crystal, symmetry, theory, convex hull distance ΔE_hull [meV per atom], cohesive energy of the solid [eV/atom], density of states at the Fermi energy [per eV per atom], bare Sommerfeld coefficient [mJ/(mol K²)], density [g cm⁻³], energy of formation including the spin-orbit interaction [eV/atom]
NbNiPt2, Pmmn, DFT (r2SCAN), 0.0, 6.26, 0.48, 4.56, 15.49, -0.641